First-principles data

NaGa4 (I4/mmm); DFT-r2SCAN; E above hull: 0.0 meV atom⁻¹; cohesive energy: 2.67 eV atom⁻¹; N(EF): 0.18 per eV per atom; unenhanced Sommerfeld coefficient γ: 2.10 mJ/(mol K²); density: 5.12 g/cm³
Ga₂Mg₂SeS₄ (P3̄m1); r²SCAN+rVV10; CV at 50 K: 45.0 J/(mol K); CV at 100 K: 110.7 J/(mol K); CV at 200 K: 178.2 J/(mol K); CV at 298 K: 201.6 J/(mol K); CV at 600 K: 218.7 J/(mol K); CV at 1000 K: 222.3 J/(mol K)
Ca2ScIn3 (Cmmm); DFT-r2SCAN; E above hull: 38 meV atom⁻¹; cohesive energy: 3.10 eV atom⁻¹; N(EF): 0.46 per eV per atom; unenhanced Sommerfeld coefficient γ: 6.48 mJ/(mol K²); density: 4.99 g/cm³
barium bismuth tantalate (BaBi2Ta2O9) (Fmm2); r²SCAN, harmonic, at constant volume; harmonic heat capacity CV at 298 K (r2SCAN): 281 J/(mol K)
PtRh₂Sc₃ (P4/mmm), (001) in-plane biaxial strain of -3%; PBEsol+DMFT; electronic specific heat coefficient Cel/T: 4.812 mJ/(mol K²)
orthorhombic lanthanum titanium trioxide (LaTiO3); PBEsol+DMFT; electronic specific heat coefficient Cel/T: 12.870 mJ/(mol K²)
Fe7Ir (I4/mmm); DFT-r2SCAN; E above hull: 0.0 meV atom⁻¹; cohesive energy: 5.07 eV atom⁻¹; N(EF): 0.59 per eV per atom; unenhanced Sommerfeld coefficient γ: 11.04 mJ/(mol K²); density: 9.90 g/cm³; formation enthalpy with spin-orbit coupling: -0.094 eV atom⁻¹
Pd₂Te₃ (P3̄m1); r²SCAN+rVV10; CV at 50 K: 59.5 J/(mol K); CV at 100 K: 100.0 J/(mol K); CV at 200 K: 117.5 J/(mol K); CV at 298 K: 121.5 J/(mol K); CV at 600 K: 124.0 J/(mol K); CV at 1000 K: 124.5 J/(mol K)
Au₃CuY₄ (Pmm2); DFT-r2SCAN; E above hull: 5 meV atom⁻¹; cohesive energy: 4.60 eV atom⁻¹; N(EF): 0.72 per eV per atom; unenhanced Sommerfeld coefficient γ: 13.68 mJ/(mol K²); density: 9.00 g/cm³; formation enthalpy with spin-orbit coupling: -0.807 eV atom⁻¹
W2NbVTe8 (Imm2); PBEsol+DMFT; electronic specific heat coefficient Cel/T: 39.95 mJ/(mol K²)
CuMo₃Ti₄ (Pmmm); DFT-r2SCAN; E above hull: 58 meV atom⁻¹; cohesive energy: 5.01 eV atom⁻¹; N(EF): 0.99 per eV per atom; unenhanced Sommerfeld coefficient γ: 18.64 mJ/(mol K²); density: 7.34 g/cm³
SnCdAg₂Te₄ (I4̄2m); a learned potential, harmonic, at constant volume, without any electrons' part, on a structure that the potential relaxed and DFT didn't; lattice specific heat Cv at 298 K (harmonic phonons, ML potential): 194.4 J/(mol K)
La2NiGa7 (P-4m2); DFT-r2SCAN; E above hull: 63 meV atom⁻¹; cohesive energy: 3.83 eV atom⁻¹; N(EF): 0.36 per eV per atom; unenhanced Sommerfeld coefficient γ: 8.4 mJ/(mol K²); density: 7.07 g/cm³
AlFeOsTi (F4̄3m); PBEsol+DMFT; electronic specific heat coefficient Cel/T: 14.424 mJ/(mol K²)
ZnFe₂ (P3̄m1); DFT-r2SCAN; E above hull: 46 meV atom⁻¹; cohesive energy: 3.57 eV atom⁻¹; N(EF): 0.53 per eV per atom; unenhanced Sommerfeld coefficient γ: 3.72 mJ/(mol K²); density: 8.12 g/cm³
SnCdCuAgSe₄ (I4̄); r²SCAN+rVV10; phonon entropy at 50 K: 67.2 J/(mol K); phonon entropy at 100 K: 148.0 J/(mol K); phonon entropy at 200 K: 264.8 J/(mol K); phonon entropy at 298 K: 339.2 J/(mol K); phonon entropy at 600 K: 476.0 J/(mol K); phonon entropy at 1000 K: 577.6 J/(mol K)